formula; space group; theory; result
Ba2SrYO4; P2/m; r²SCAN; "N_5d(E_F) of Ba in states/(eV·Ba atom) 0.66; N_4d(E_F) of Sr in states/(eV·Sr atom) 0.13; N_4d(E_F) of Y in states/(eV·Y atom) 0.16; N_2p(E_F) of O in states/(eV·O atom) 0.025"
Sr2AgGa4Sn3; P-4m2; r²SCAN; "N_4d(E_F) of Sr in states/(eV·Sr atom) 0.30; N_4d(E_F) of Ag in states/(eV·Ag atom) 0.061; N_4s(E_F) of Ga in states/(eV·Ga atom) 0.11; N_4p(E_F) of Ga in states/(eV·Ga atom) 0.33; N_5s(E_F) of Sn in states/(eV·Sn atom) 0.075; N_5p(E_F) of Sn in states/(eV·Sn atom) 0.20"
Y2Ag5Zn5; Pmmm; r²SCAN; "N_4d(E_F) of Y in states/(eV·Y atom) 1.24; N_4d(E_F) of Ag in states/(eV·Ag atom) 0.049; N_3d(E_F) of Zn in states/(eV·Zn atom) 0.007"
Y2PdAs2; P63mc; r²SCAN; "N_4d(E_F) of Y in states/(eV·Y atom) 0.23; N_4d(E_F) of Pd in states/(eV·Pd atom) 0.062; N_4s(E_F) of As in states/(eV·As atom) 0.001; N_4p(E_F) of As in states/(eV·As atom) 0.051"